Calculated properties

Ta6GeBi in P4/nmm | r²SCAN | D_calc: 14.63 g/cm^3 | ΔE vs. competing phases: 64 meV/atom | cohesive energy: 6.84 eV per atom | DOS(EF): 0.48 per eV per atom
AlV4Se8 in F-43m | r²SCAN | net magnetization: 0.4 Bohr magnetons per atom
Cu3Ni in P63/mmc, on the lattice of Cu3Al | PBEsol+DMFT | max. long-lived d moment (PM state): 0.237 μB | largest unscreened (instantaneous) d-shell local moment: 0.985 μB | mass enhancement m*/m: 1.509
CuSbF6 (copper(I) hexafluoroantimonate) in Fm-3m | HSE06 (remark: doubtful) | calculated band gap: 0.3 eV
LaY4Al in P4/mmm | r²SCAN | net magnetization: 0.0 Bohr magnetons per atom
Na2HgPdCl6 in P1 | r²SCAN+rVV10 | calculated Eg^dir (with SOC): 1.66 eV
Rb2SiTe3 in P-1 | r²SCAN+rVV10 | NN Si–Te separation: 2.46 Å | NN Rb–Te separation: 3.61 Å
TiTa2S4 in C2/m | HSE06 | calculated band gap: 0.0 eV
C26H22Br2N2O4 in P-1 | r²SCAN+SOC | valence-band spin splitting: 0.00 meV | valence-band spin-splitting coefficient α: 0.00 eV Å | spin splitting ΔCB: 0.00 meV | spin-splitting coefficient α for conduction electrons: 0.00 eV Å
FeBrF3 in P21 | r²SCAN+U+rVV10 | net magnetization: 0.0 Bohr magnetons per atom
CaY2S4 in Pnma | r²SCAN | E_f: -2.4 eV per atom
Ag2MgGeS4 in Pc, temperature: 600, bands: hse06, carriers: electrons, doping: 19 | derived from AMSET without the carriers' screening of phonons (r²SCAN's bands fitted to HSE06's, with spin-orbit coupling), and from the phonons' Boltzmann equation (r²SCAN) | dimensionless figure of merit at 600 K, optimised over electron concentration, with the phonon thermal conductivity scaled from 300 K: 0.5